Simulation summary

Task: estimate the DFT-r2SCAN result for Fe$_{15}$Ge (space group Cmmm, #65).
Answer: d ln μ/d ln V of the magnetic moment μ 0.60 and B 172 GPa